Q: What does r2SCAN+rVV10 with HSE06 band edges give for Fm-3m KCl(100) on Pnma GeS(100)?
A: The ΔEv (KCl relative to GeS) is -2.45 eV and the ΔEc (KCl relative to GeS) is 2.45 eV.

Q: What does HSE06 + spin-orbit coupling give for electron transport in C₃H₁₀CaCl₂N₂O₄ in P1̄ (remark: The electrons are so heavy that they may hop rather than move in bands, which the calculation assumes)?
A: The 300 K Seebeck coefficient when doped to 1e+18 carriers per cubic centimeter is -709 uV/K, the 300 K Seebeck coefficient when doped to 1e+19 carriers per cubic centimeter is -511 uV/K, the 300 K Seebeck coefficient when doped to 1e+20 carriers per cubic centimeter is -313 uV/K and the 300 K Seebeck coefficient when doped to 1e+21 carriers per cubic centimeter is -117 uV/K.

Q: What does r2SCAN give for ilmenite-type MgGeO3 in R-3?
A: The κph,a (300 K, r2SCAN BTE) is 18.23 W m-1 K-1, the b-axis lattice thermal conductivity at 300 K from the Boltzmann transport equation with r2SCAN is 18.23 W m-1 K-1, the c-axis κ_lat at 300 K from first-principles Boltzmann transport (r²SCAN) is 14.46 W m-1 K-1, the Λ50 at 300 K (phonon BTE, r2SCAN) is 68.5 nm, the Tr(κL)/3 of the isotopically pure material at 300 K (BTE, r2SCAN functional) is 17.43 W m-1 K-1 and the four-phonon scattering fraction for heat-carrying modes at 300 K from the Boltzmann transport equation with r2SCAN is 3.0 %.

Task: estimate the r2SCAN result for AgAu4Bi in F-43m.
Answer: imaginary part of the interband dielectric function at 3 eV 14 and imaginary part of the interband dielectric function at 5 eV 6.1

Task: estimate the r2SCAN+U result for CrSe₂O₆ in P2₁/c.
Answer: bulk modulus K 36 GPa

Task: estimate the r2SCAN result for ordered Hf₀.₅Zr₀.₅GeO₄ in I4̄m2.
Answer: energy above the convex hull 21 meV/atom, E_coh 6.34 eV atom⁻¹, ρ 6.43 g/cm^3 and ΔHf (incl. SOC) -2.792 eV atom⁻¹

Q: What does HSE06 give for a neutral W vacancy (site 3 of 3) in W₃TaSe₇Te in P3m1 (48-atom cell, from the pure elements) (remark: doubtful: it includes the strain energy of another functional's geometry)?
A: The ΔEf is 5.63 eV.

Q: What does r2SCAN+rVV10 give for Rb2AuBr7 in I4/mmm?
A: The valence-band hole effective mass within the ab plane is 1.6 m_0 and the hole effective mass along the c axis is 0.22 m_0.

Q: What does r2SCAN give for a (101̄4) slab of VMgO₃ in R3̄?
A: The surface ionization potential is 4.69 eV.

Task: estimate the r2SCAN+rVV10 result for Co₃NiTe₈ in C2/m.
Answer: density of states at the Fermi energy including spin-orbit interaction 0.38 per eV per atom

Task: estimate the HSE06 result for a (102) slab of Al₂CuAgTe₄ in I4̄ (terminated by AgCuAl₂Te₃ over Te, from the bulk band edges).
Answer: CBM depth below vacuum 3.42 eV

Task: estimate the LDA result for MnFrSb in P4/nmm.
Answer: largest atomic spin magnetic moment 3.653 μ_B

Task: estimate the r2SCAN result for Pd8SbTe2 in C2/m.
Answer: intensity reflection coefficient at 450 nm 45 %, intensity reflection coefficient at 550 nm 51 %, intensity reflection coefficient at 633 nm 56 % and intensity reflection coefficient at 650 nm 57 %

Task: estimate the r2SCAN result for Ag2Te3 in Fdd2 (+5.4% shear strain between [001] and [100]).
Answer: average nearest-neighbour interatomic distance 2.756 Å, minimum distance from Te to its nearest neighbors 2.716 Å and longest Te bond length in the first coordination shell 3.295 Å

Task: estimate the r2SCAN shifted to the HSE06 gap result for ordered VIrGe₀.₅Si₀.₅ in Pm.
Answer: refractive index along the b axis at 589 nm 7.82, refractive index n at 34° from [100] (λ = 589 nm) 7.88 and index of refraction at 589 nm for light polarized 14° from the c-axis 7.94

Q: What does r2SCAN with HSE06 band edges give for Ga3Ti on amorphous Al2O3 (remark: a learned potential made the glass; doubtful)?
A: The hole Schottky barrier is 4.264 eV.

Task: estimate the HSE06 result for rubidium hexafluorocobaltate(III) in C2/m.
Answer: magnitude of the largest Co magnetic moment within atomic spheres 3.22 μ_B and magnitude of the largest F magnetic moment within atomic spheres 0.10 μ_B

Q: What does r2SCAN+rVV10 give for C₁₆H₁₀F₂O₃ in P1̄?
A: The F 2p electron count per atom (filled states) is 5.2 and the centre of gravity of the occupied F 2p states with respect to the top of the valence band is -6.18 eV.

Q: What does r2SCAN give for InTi in P4/mmm?
A: The bulk modulus K is 94 GPa.

Task: estimate the r2SCAN result for Al₇Au₄Sr₃ in C2/m.
Answer: spectral width of the indefinite-permittivity range 0.00 eV and ⟨ε2^inter⟩ (800–2500 nm) 52

Task: estimate the r2SCAN result for Ca2Au3Al5 in Cmc21.
Answer: shear modulus 39.7 GPa, tensile modulus 103 GPa, Poisson's ratio (μ) 0.30, ρ 6.96 g/cm^3, hydrostatic bulk modulus 85.9 GPa and elastic anisotropy index Aᵁ 0.39

Q: What does LDA give for Rh₂MnS₄ in I4₁/amd?
A: The largest atomic spin magnetic moment is 4.071 μ_B.

Task: estimate the r2SCAN result for In₂Ru₂Y₅ in Cmce.
Answer: yttrium 4d density of states at the Fermi energy per eV per yttrium atom 0.63, ruthenium 4d density of states at the Fermi energy per eV per ruthenium atom 0.43, indium 5s density of states at the Fermi energy per eV per indium atom 0.034 and indium 5p density of states at the Fermi energy per eV per indium atom 0.54

Q: What does r2SCAN give for a (110) slab of rubidium tetraperoxotantalate in I4̄2m (terminated by half a plane of Rb over O)?
A: The E_surf is 0.39 J m⁻².